Simulation summary

Compound, Symmetry, Method, Result
Ir-Cd-Ga compound Ir2CdGa, "Cmmm, orthorhombic", PET-OMat-S (machine-learned potential), unit cell volume (Z = 2) 125.2 Å³
manganese nickel arsenide MnNiAs, "P-62m, hexagonal", DFT-r2SCAN, unit cell volume 122.9 Å³; number of atoms in the cell 9
InGa4N2Sb3, "R3m, rhombohedral", PET-OMat-S (machine-learned potential), unit cell volume (hexagonal axes) 693.7 Å³; number of formula units Z 3
In2MnGeTe5, "P3m1, trigonal", rev-vdW-DF2, unit cell volume (Z = 1) 257.4 Å³
V-Mo compound VMo3, "Immm, orthorhombic", vdW-DF3-opt2, unit cell volume (Z = 2) 119.1 Å³; volume per atom 14.88 Å³
Hf-Cu-Ni-Al compound HfCuNiAl, "P6_3mc, hexagonal", DFT-PBEsol, unit cell volume (Z = 2) 115.3 Å³; volume per atom 14.41 Å³
Ca2Ag5Zn5, Pmmm, DFT-r2SCAN, unit cell volume 225.4 Å³; number of formula units Z 1
potassium tantalum ruthenium oxide K2TaRuO6, "Fm-3m, cubic", DFT-r2SCAN, unit cell volume 489.0 Å³; number of atoms in the cell 40; volume per atom 12.23 Å³